- Au₅Zn₂Al₂ (space group C2/m, #12): r2SCAN energy above hull 46 meV/atom, cohesive energy 3.29 eV/atom, states at Fermi level 0.26 per eV per atom, unenhanced Sommerfeld coefficient 5.49 mJ/(mol K²), density 12.92 g/cm³, formation energy with spin-orbit coupling -0.271 eV/atom
- amorphous 69.8SiO₂·18.3B₂O₃·11.8TiO₂: r2SCAN+rVV10 (remark: a learned potential made the glass; the cells have voids) vibrational entropy at 300 K 1.74 k_B per atom, zero-point energy 109 meV/atom
- YAgBi₂ (space group P4/nmm, #129): r2SCAN+rVV10 energy above hull 36 meV/atom, cohesive energy 3.69 eV/atom, states at Fermi level 0.36 per eV per atom, unenhanced Sommerfeld coefficient 3.40 mJ/(mol K²), density 9.84 g/cm³, formation energy with spin-orbit coupling -0.515 eV/atom
- SnVSe₂ (space group P6̄m2, #187): r2SCAN energy above hull 134 meV/atom, cohesive energy 3.88 eV/atom, states at Fermi level 0.35 per eV per atom, unenhanced Sommerfeld coefficient 3.28 mJ/(mol K²), density 6.03 g/cm³, formation energy with spin-orbit coupling -0.625 eV/atom
- V₃Mn₃Si₂ (space group R32, #155): r2SCAN energy above hull 33 meV/atom, cohesive energy 4.54 eV/atom, states at Fermi level 0.65 per eV per atom, unenhanced Sommerfeld coefficient 12.24 mJ/(mol K²), density 6.46 g/cm³
- Ni2Cu2Ga (space group C2/m): r2SCAN energy above hull 75 meV/atom, cohesive energy 4.12 eV/atom, states at Fermi level 0.53 per eV per atom, unenhanced Sommerfeld coefficient 6.20 mJ/(mol K²), density 9.15 g/cm³
- Ca₂NiB₁₀ (space group Pbam, #55): r2SCAN energy above hull 7 meV/atom, cohesive energy 5.90 eV/atom, states at Fermi level 0.06 per eV per atom, unenhanced Sommerfeld coefficient 1.9 mJ/(mol K²), density 3.17 g/cm³
- LiMgPd₂Al₂ (space group P3̄m1, #164): r2SCAN energy above hull 0.0 meV/atom, cohesive energy 3.82 eV/atom, states at Fermi level 0.24 per eV per atom, unenhanced Sommerfeld coefficient 3.42 mJ/(mol K²), density 5.64 g/cm³
- half-Heusler MnPtSn: r2SCAN energy above hull 0.0 meV/atom, cohesive energy 4.61 eV/atom, states at Fermi level 0.56 per eV per atom, unenhanced Sommerfeld coefficient 3.96 mJ/(mol K²), density 10.25 g/cm³, formation energy with spin-orbit coupling -0.538 eV/atom
- La₄C₅ (space group Pbam, #55): r2SCAN energy above hull 4 meV/atom, cohesive energy 6.28 eV/atom, states at Fermi level 0.46 per eV per atom, unenhanced Sommerfeld coefficient 9.63 mJ/(mol K²), density 5.73 g/cm³
- Ba₃Ir(CN)₃ (space group P6₃/m, #176): r2SCAN isochoric heat capacity (50 K) 73 J/(mol K), isochoric heat capacity (100 K) 119 J/(mol K), isochoric heat capacity (200 K) 165 J/(mol K), isochoric heat capacity (298 K) 190 J/(mol K), isochoric heat capacity (600 K) 221 J/(mol K), isochoric heat capacity (1000 K) 236 J/(mol K)
- Ba4MnSb3O12 (space group Im-3m): r2SCAN+U energy above hull 25 meV/atom, states at Fermi level 0.07 per eV per atom, unenhanced Sommerfeld coefficient 3.4 mJ/(mol K²), density 6.73 g/cm³, formation energy with spin-orbit coupling -2.418 eV/atom
- Ca₂CdOsO₆ (space group R3, #146): r2SCAN energy above hull 22 meV/atom, cohesive energy 5.09 eV/atom, states at Fermi level 0.32 per eV per atom, unenhanced Sommerfeld coefficient 7.4 mJ/(mol K²), density 6.11 g/cm³, formation energy with spin-orbit coupling -2.056 eV/atom
- O3-potassium chromite (KCrO2): r2SCAN+U vibrational entropy (50 K) 2.4 J/(mol K), vibrational entropy (100 K) 14.0 J/(mol K), vibrational entropy (200 K) 44.8 J/(mol K), vibrational entropy (298 K) 72.8 J/(mol K), vibrational entropy (600 K) 133.6 J/(mol K), vibrational entropy (1000 K) 182.8 J/(mol K)
- BaRuSi (space group P4/nmm, #129): r2SCAN energy above hull 0.0 meV/atom, cohesive energy 4.96 eV/atom, states at Fermi level 0.49 per eV per atom, unenhanced Sommerfeld coefficient 3.48 mJ/(mol K²), density 4.95 g/cm³
- KZn₄Sb₃O₁₂ (space group R3, #146): r2SCAN vibrational entropy (50 K) 26 J/(mol K), vibrational entropy (100 K) 102 J/(mol K), vibrational entropy (200 K) 262 J/(mol K), vibrational entropy (298 K) 400 J/(mol K), vibrational entropy (600 K) 698 J/(mol K), vibrational entropy (1000 K) 940 J/(mol K)
- orthorhombic GdTiO₃: r2SCAN+U isochoric heat capacity (50 K) 15.0 J/(mol K), isochoric heat capacity (100 K) 40.0 J/(mol K), isochoric heat capacity (200 K) 80.0 J/(mol K), isochoric heat capacity (298 K) 99.5 J/(mol K), isochoric heat capacity (600 K) 117.5 J/(mol K), isochoric heat capacity (1000 K) 122.0 J/(mol K)
- Ag₂BeSnSe₄ (space group I4̄, #82): r2SCAN+rVV10 vibrational entropy (50 K) 61.6 J/(mol K), vibrational entropy (100 K) 135.2 J/(mol K), vibrational entropy (200 K) 241.6 J/(mol K), vibrational entropy (298 K) 312.8 J/(mol K), vibrational entropy (600 K) 446.4 J/(mol K), vibrational entropy (1000 K) 547.2 J/(mol K)
- LaAgSe₂ (space group P2₁/c, #14): r2SCAN+rVV10 isochoric heat capacity (50 K) 46.8 J/(mol K), isochoric heat capacity (100 K) 78.4 J/(mol K), isochoric heat capacity (200 K) 93.6 J/(mol K), isochoric heat capacity (298 K) 96.8 J/(mol K), isochoric heat capacity (600 K) 99.2 J/(mol K), isochoric heat capacity (1000 K) 99.6 J/(mol K)
- Mg₃NbPd₁₂ (space group P4/mmm, #123): r2SCAN energy above hull 18 meV/atom, cohesive energy 4.28 eV/atom, states at Fermi level 0.85 per eV per atom, unenhanced Sommerfeld coefficient 32.0 mJ/(mol K²), density 9.84 g/cm³
- Ba₄AuZn (space group P4/mmm, #123): r2SCAN+rVV10 energy above hull 2 meV/atom, cohesive energy 2.73 eV/atom, states at Fermi level 0.93 per eV per atom, unenhanced Sommerfeld coefficient 13.20 mJ/(mol K²), density 5.39 g/cm³, formation energy with spin-orbit coupling -0.331 eV/atom
- ZrWGe (space group Pnma, #62): r2SCAN energy above hull 52 meV/atom, cohesive energy 6.38 eV/atom, states at Fermi level 0.38 per eV per atom, unenhanced Sommerfeld coefficient 2.67 mJ/(mol K²), density 11.03 g/cm³, formation energy with spin-orbit coupling -0.524 eV/atom
- VZr₂Pt₂S₁₀ (space group P3̄m1, #164): PBEsol+DMFT electronic heat capacity coefficient γ 55.16 mJ/(mol K²)
- NbMnCo₄ (space group F4̄3m, #216): r2SCAN energy above hull 21 meV/atom, cohesive energy 4.89 eV/atom, states at Fermi level 0.86 per eV per atom, unenhanced Sommerfeld coefficient 12.12 mJ/(mol K²), density 8.57 g/cm³
- YCuZnGe2 (space group I-4m2): r2SCAN energy above hull 68 meV/atom, cohesive energy 3.90 eV/atom, states at Fermi level 0.48 per eV per atom, unenhanced Sommerfeld coefficient 5.70 mJ/(mol K²), density 6.89 g/cm³
- MoRhPt6 (space group C2/m): r2SCAN energy above hull 22 meV/atom, cohesive energy 5.84 eV/atom, states at Fermi level 0.78 per eV per atom, unenhanced Sommerfeld coefficient 14.72 mJ/(mol K²), density 18.92 g/cm³, formation energy with spin-orbit coupling -0.187 eV/atom
- L12 TiCo₃ (space group Pm3̄m, #221): PBEsol+DMFT electronic heat capacity coefficient γ 24.796 mJ/(mol K²)
- LaAu2Ge2 (space group P4/nmm): r2SCAN energy above hull 0.0 meV/atom, cohesive energy 4.35 eV/atom, states at Fermi level 0.31 per eV per atom, unenhanced Sommerfeld coefficient 3.60 mJ/(mol K²), density 10.69 g/cm³, formation energy with spin-orbit coupling -0.668 eV/atom
- YIrH₅ (space group Immm, #71): r2SCAN energy above hull 20 meV/atom, cohesive energy 3.83 eV/atom, states at Fermi level 0.06 per eV per atom, unenhanced Sommerfeld coefficient 0.98 mJ/(mol K²), density 7.79 g/cm³, formation energy with spin-orbit coupling -0.547 eV/atom
- La3CoIn (space group P63/mmc): r2SCAN energy above hull 1 meV/atom, cohesive energy 4.12 eV/atom, states at Fermi level 0.71 per eV per atom, unenhanced Sommerfeld coefficient 8.35 mJ/(mol K²), density 6.88 g/cm³
- titanium aluminide(0001) slab (TiAl) (space group R3̄m, #166), t_film = 9.1 Å: PBEsol+DMFT electronic heat capacity coefficient γ 2.602 mJ/(mol K²)
- PdPt₂Sb₂ (space group R3̄m, #166): r2SCAN energy above hull 2 meV/atom, cohesive energy 4.53 eV/atom, states at Fermi level 0.35 per eV per atom, unenhanced Sommerfeld coefficient 4.15 mJ/(mol K²), density 12.33 g/cm³, formation energy with spin-orbit coupling -0.394 eV/atom